Computed values

| crystal | space group | functional | remark | formation energy [eV per atom] |
|---|---|---|---|---|
| monoclinic SnPb<sub>5</sub>S<sub>2</sub>Se<sub>4</sub> | C2/m, #12 | PET-MAD-S 1.6 (machine-learned potential) | - | -0.64 |
| trigonal Au<sub>3</sub>Sb<sub>2</sub> | P-3m1, #164 | r2SCAN | - | 0.04 |
| rhombohedral Sm<sub>6</sub>RuO<sub>12</sub> | R-3, #148 | r2SCAN | - | -3.18 |
| orthorhombic La<sub>3</sub>GeC | Pmc2<sub>1</sub>, #26 | r2SCAN | - | -0.50 |
| rhombohedral Rb<sub>2</sub>HCl | R-3m, #166 | r2SCAN+rVV10 | - | -1.27 |
| monoclinic Mg<sub>2</sub>SnGe<sub>2</sub>O<sub>8</sub> | C2/m, #12 | PBEsol+D3(BJ) | doubtful: it includes the strain energy of another functional's geometry | -2.14 |
| tetragonal Li<sub>5</sub>Au<sub>2</sub>Tl | I4/mmm, #139 | r2SCAN | - | -0.40 |
| triclinic Ni<sub>4</sub>Pt<sub>5</sub> | P1, #1 | r2SCAN | - | -0.07 |
| trigonal Ca<sub>10</sub>(O<sub>2</sub>)(PO<sub>4</sub>)<sub>6</sub> | P-3, #147 | r2SCAN | - | -3.09 |
| hexagonal Nd(BF<sub>4</sub>)<sub>3</sub> | P6<sub>3</sub>/m, #176 | r2SCAN | - | -3.42 |
| orthorhombic Ba<sub>2</sub>FePaS<sub>5</sub> | Cmc2<sub>1</sub>, #36 | r2SCAN+rVV10 | - | -1.91 |
| triclinic CH<sub>6</sub>Br<sub>3</sub>HgP | P1, #1 | r2SCAN+rVV10 | - | -0.33 |
| tetragonal AgCuAl<sub>2</sub>Te<sub>4</sub> | I-4, #82 | r2SCAN+rVV10 | - | -0.39 |
| CsVSSe2 | P-1 | LDA | doubtful: it includes the strain energy of another functional's geometry | -0.97 |
| YNi2Pt3 | P6/mmm | r2SCAN | - | -0.64 |
| Heusler LiAg<sub>2</sub>Sn | Fm-3m, #225 | r2SCAN | - | -0.19 |